First-principles data

| Formula | Symmetry | System | Method | Remark | Result |
|---|---|---|---|---|---|
| MgZrS3 | P21/m | - | r2SCAN | - | electron DOS mass mde 1.4 m₀; effective density of states for electrons at T = 300 K 4e+19 cm^-3; CB1–CB2 separation 0.31 eV; mh* 0.87 m₀; hole density-of-states effective mass 0.97 m₀; effective density of states in the valence band at 300 K 2.4e+19 cm^-3 |
| W4S3Se5 | P3m1 | under biaxial strain of +1.2% in the (0001) plane | HSE06+D3(BJ) | - | theoretical VBM–CBM gap 0.76 eV |
| Li2HgSiO4 | Pc | - | HSE06 | - | theoretical minimum direct energy gap 3.24 eV |
| Ba2SrO3 | Fddd | valence-band holes | r²SCAN + SOC | - | Seebeck coefficient at 600 K and a carrier concentration of 1e+18 cm⁻³ 777 μV/K; Seebeck coefficient at 600 K and a carrier concentration of 1e+19 cm⁻³ 579 μV/K; Seebeck coefficient at 600 K and a carrier concentration of 1e+20 cm⁻³ 380 μV/K; Seebeck coefficient at 600 K and a carrier concentration of 1e+21 cm⁻³ 180 μV/K |
| Pb2Eu2O7 | Fd-3m | - | r2SCAN | - | spontaneous magnetization 0.89 T |
| Hf0.46La0.39Ta0.15Ox glass | - | - | r²SCAN+rVV10 | a learned potential made the glass | electronic dielectric constant 4.28; ε(0) 22.6 |
| TaRh | P4/mmm | - | r2SCAN | - | elastic constant C11 410 GPa; elastic constant C12 157 GPa; elastic constant C13 190 GPa; elastic constant C33 423 GPa; elastic constant C44 115 GPa; elastic constant C66 33.0 GPa |
| Ir2Si3 | P2_1/m | - | r2SCAN | - | volume 14.5 Å³/atom |
| Ru2AlSn | Fm-3m | - | r2SCAN | - | Fermi-level density of states g(EF) in the presence of SOC 0.32 per eV per atom |
| Ba4CmIr3O12 | C2/m | - | r2SCAN | - | Cm-site μ_spin magnitude (incl. SO coupling) 5.87 μ_B |
| Zn2SnSe4 | I-4 | external pressure of 1.5 GPa | r2SCAN | without LO-TO splitting | ω_max(Γ) 249 1/cm |
| As2TeS2 | Cmc2_1 | start: r²SCAN | G₀W₀@r²SCAN | - | smallest direct quasiparticle gap from G0W0 on top of r2SCAN 1.85 eV; ΔEg (direct minus fundamental, G0W0 from r²SCAN) 0.08 eV |
| CaPtSn | Pnma | - | r2SCAN | - | shear modulus of elasticity 31.2 GPa; Young's modulus 83.8 GPa; Poisson's ratio σ 0.34; crystallographic density Dx 8.75 g/cm³; hydrostatic bulk modulus 86.8 GPa; universal anisotropy index A^U 0.51 |
| CsCoRuF6 | P-1 | - | r²SCAN+U shifted to the HSE06 gap | - | theoretical optical absorption onset relative to Eg 0.38 eV; direct-transition absorption onset at α = 10 × 10⁴ cm⁻¹ 4.59 eV; 589 nm absorption coefficient due to k-conserving transitions 0.00 per μm; photovoltaic efficiency limit of a 0.5 μm film from direct optical transitions 2.7 % |
| double perovskite barium indium tantalate | - | T/K = 600 | r2SCAN | - | median mean free path of heat carriers 5.5 nm; median heat-carrier speed 2.9 km s⁻¹; median phonon lifetime (heat-carrying modes) 3.0 ps |
| Sr5Au2Bi | I4/mcm | - | r2SCAN | metallic, and in good metals electrons carry most of the heat | bulk-to-shear modulus ratio 2.11; speed of sound (longitudinal) 2.84 km s⁻¹; shear sound velocity 1.53 km s⁻¹; mean sound velocity vm 1.71 km s⁻¹; Debye temperature TD 155 K; theoretical minimum κL 0.31 W/(m K) |